With r2SCAN with HSE06 band edges, we obtain for interstitial O in monoclinic Li5TaO5 in C2/m (in the growth regime where the defect forms most readily) a formation energy (E_F = E_g/2) of 0.74 eV.
With AM05, we obtain for monoclinic AgHg2InS4 in Cm a theoretical E_g of 0.00 eV.
Calculations on amorphous WO3/Ga2O3-doped ZnO (10.6 mol% WO3 and 6.4 mol% Ga2O3) with r2SCAN (remark: a learned potential made the glass) yield a total dielectric constant (electronic + ionic) of 14.7.
With r2SCAN+rVV10, we obtain for monoclinic Tl2CaNpS4 in P2/m an EFG V_zz (Ca) of 1.06 ×10²¹ V/m², a (V_xx − V_yy)/V_zz at the Ca site of 0.29, an absolute value of eQV_zz/h at the calcium nucleus of 1.05 MHz and a highest-frequency Ca NQR line of 0.223 MHz.
Calculations on A-site-ordered perovskite LaCu3Ru4O12 with r2SCAN yield a maximum on-site magnetic moment of 0.83 μ_B, a net magnetization of 0.22 T and an absolute DOS spin polarization at E_F of 100 %.
With HSE06, we obtain for MgBeMn2Ga3AlMo3O16 in P3m1 a net spin moment of 0.00 μB/atom.
With r2SCAN, we obtain for orthorhombic Gd3AlO6 in Cmc21 (absolute temperature 300 K) a lattice thermal conductivity of 4.8 W/(m K), a lattice thermal conductivity without isotope scattering of 4.8 W/(m K), a lattice contribution to the thermal conductivity with 100 nm grains of 3.0 W/(m K), a thermal diffusivity of the lattice of 2.0 mm²/s, a heat capacity at constant volume (C_v) of 2.37 MJ/(m³ K) and an anharmonic linewidth/frequency (heat-capacity-weighted, %) of 2.0.
Calculations on orthorhombic SrLaAgTeS2 in Cmcm with r2SCAN+rVV10 (remark: elastically unstable) yield an elastic constant C11 of 107 GPa, an elastic constant C12 of 27.9 GPa, an elastic constant C13 of 14.1 GPa, an elastic constant C22 of 53.6 GPa, an elastic constant C23 of 20.8 GPa and an elastic constant C33 of 67.7 GPa.
Calculations on La2Rh3Si5 in Ibam with r2SCAN yield a Drude plasma frequency in the a direction of 2.1 eV, a ħω_p,b of 2.5 eV and a c-axis plasma frequency of 3.0 eV.
With r2SCAN, we obtain for orthorhombic Y4SnGeN in Cmcm an EFG V_zz (N) of 3.75 ×10²¹ V/m², a (V_xx − V_yy)/V_zz at the N site of 0.00, an absolute value of eQV_zz/h at the nitrogen nucleus of 1.85 MHz and a highest-frequency N NQR line of 1.39 MHz.
With HISS, we obtain for cubic V6SnSb in Pm-3 (remark: without LO-TO splitting) a highest optical phonon frequency at Γ of 287 cm^-1.
Calculations on Sb-site Pr in tetradymite-type Sb2Te2Se (in the growth regime where the defect forms most readily) with r2SCAN+rVV10 with HSE06 band edges yield a formation energy in the 0 charge state with the Fermi level at the valence band maximum of 0.89 eV.